formula; space group; theory; remark; theoretical minimum vertical gap between the valence and conduction bands [eV]
monoclinic C₂₂H₂₈N₂O₂S₂; C2; r2SCAN+rVV10; -; 3.29
CoMnO4; P-1; HSE; -; 1.49
tetragonal WSn₄SiO₉; I-4; HSE; -; 3.56
triclinic TmCs₃F₆; P-1; HSE; 4f levels left out; 8.31